At the r2SCAN meta-GGA level, rhombohedral perovskite AlO<sub>3</sub>Pr shows a cell volume (hexagonal axes) of 321.6 Å³ and a number of atoms in the cell of 30.

According to r2SCAN meta-GGA, Bi3Re2O9 (C2/m) has a cell volume of 377.2 Å³ and a number of formula units Z of 2.

According to r2SCAN meta-GGA, Pd<sub>8</sub>SeZn<sub>2</sub> (P4/mmm) has a cell volume of 167.8 Å³, a number of formula units Z of 1 and a volume per atom of 15.25 Å³.

At the DFT (PBE) level, AlCu (R-3m) shows a cell volume (hexagonal axes) of 82.89 Å³, a number of formula units Z of 3 and a volume per atom of 13.81 Å³.

According to r2SCAN meta-GGA, F<sub>7</sub>GeLiTh (P1) has a cell volume of 145.4 Å³ and a number of formula units Z of 1.

According to MACE-MPA-0+D3(BJ) (machine-learned potential), As<sub>4</sub>Be<sub>2</sub>GeSi (I-4) has a cell volume of 305.9 Å³ and a number of formula units Z of 2.

According to GFN1-xTB (tight binding), Pb5Se4Te (R-3m) has a cell volume (hexagonal axes) of 802.8 Å³ and a number of formula units Z of 3.

According to revPBE, C49 Si<sub>2</sub>Zr has a cell volume of 204.0 Å³ and a number of formula units Z of 4.

According to DFT (PBEsol), Al<sub>3</sub>Cu<sub>2</sub> (P-3m1) has a cell volume (Z = 1) of 72.60 Å³.

At the DFT (PBE) level, Rb4PbO4 (P-421c) shows a cell volume (Z = 2) of 438.8 Å³ and a volume per atom of 24.38 Å³.

At the DFT (PBE) level, AlCo<sub>2</sub>Sb (Pmn2<sub>1</sub>) shows a cell volume of 113.8 Å³, a number of formula units Z of 2 and a volume per atom of 14.22 Å³.

At the r2SCAN+U level, Mn5O8 (C2/m) shows a cell volume (Z = 2) of 273.3 Å³.

According to DFT (PBEsol), MoNbTa<sub>4</sub> (Amm2) has a cell volume of 206.3 Å³ and a number of atoms in the cell of 12.

According to DFT (PBEsol), TiVRuSi2 (Pmc21) has a cell volume (10 atoms) of 137.8 Å³.

At the DFT-LDA level, B4N3As (P-6m2) shows a cell volume of 88.05 Å³, a number of formula units Z of 1 and a volume per atom of 11.01 Å³.

At the HSEsol level, KP<sub>3</sub>Zn<sub>4</sub> (R-3m) shows a cell volume (hexagonal axes, Z = 3) of 470.6 Å³.

According to r2SCAN meta-GGA, Tb2FeC4 (Ibam) has a cell volume of 363.7 Å³, a number of formula units Z of 4 and a volume per atom of 12.99 Å³.

At the GAM level, IrRu<sub>8</sub> (I4/mmm) shows a cell volume (Z = 2) of 248.2 Å³ and a volume per atom of 13.79 Å³.

At the DFT (PBEsol) level, AgAu<sub>3</sub>Pb (C2/c) shows a cell volume (Z = 4) of 378.5 Å³.

At the DFT (PBEsol) level, HfO<sub>8</sub>SiSn<sub>2</sub> (Cmmm) shows a cell volume (Z = 2) of 266.0 Å³.

At the DFT (PBEsol) level, FInO<sub>3</sub>Se (P-1) shows a cell volume of 168.4 Å³ and a number of formula units Z of 2.

At the DFT (PBEsol) level, Hf<sub>7</sub>N<sub>4</sub>Ta (P3m1) shows a cell volume of 178.8 Å³ and a number of atoms in the cell of 12.

At the PET-OMat-S (machine-learned potential) level, CuSc<sub>3</sub> (Cmcm) shows a cell volume of 338.4 Å³ and a number of atoms in the cell of 16.

At the r2SCAN meta-GGA level, Cr<sub>3</sub>MoSe<sub>6</sub> (R-3) shows a cell volume (hexagonal axes) of 616.8 Å³, a number of formula units Z of 3 and a volume per atom of 20.56 Å³.

At the DFT (PBEsol) level, ordered Ag<sub>2</sub>SnSTe<sub>1.5</sub>Se<sub>0.5</sub> (P1) shows a cell volume of 338.2 Å³ and a number of atoms in the cell of 12.

At the optB88-vdW level, S<sub>3</sub>SeSn<sub>2</sub> (P3m1) shows a cell volume of 147.9 Å³ and a number of formula units Z of 1.

According to r2SCAN meta-GGA, FeNbO4 (I41md) has a cell volume (24 atoms) of 265.9 Å³.

According to HSE06 hybrid DFT, ordered In<sub>0.2</sub>Al<sub>0.8</sub>P<sub>0.6</sub>As<sub>0.4</sub> (I-4m2) has a cell volume (20 atoms) of 448.1 Å³ and a volume per atom of 22.40 Å³.

According to DFT-LDA, BP (P6<sub>3</sub>/mmc) has a cell volume of 61.23 Å³ and a number of formula units Z of 2.

At the DFT (PBE) level, Fe<sub>2</sub>Ge<sub>2</sub>Ru<sub>3</sub>Si (Pbam) shows a cell volume of 211.0 Å³ and a number of formula units Z of 2.

At the OFR2 level, MgRh2 (Fd-3m) shows a cell volume (Z = 8) of 374.4 Å³ and a volume per atom of 15.60 Å³.

According to r2SCAN meta-GGA, Ni9Zn2Ga6Al (P6/mmm) has a cell volume of 249.3 Å³, a number of atoms in the cell of 18 and a volume per atom of 13.85 Å³.